First-principles data

Formula; Symmetry; Method; Remark; Magnetic moment [μB/formula unit]
KAlH4; Pnma; r²SCAN; -; 0.00
ZrGeO4 (zirconium orthogermanate); No. 141; HSE06; -; 0.00
Nb4Si; R-3; PBEsol; -; 0.00
CoLa2O6Zr; No. 123; AM05; -; 0.43
F2H2O2Si; No. 14; r²SCAN; -; 0.00
CaFe2HfO6; R32; PBE; another spin order may be lower; 5.92
GaNV3; No. 63; r²SCAN; -; 0.00
NiPt2RuSi4; No. 6; WC; -; 0.22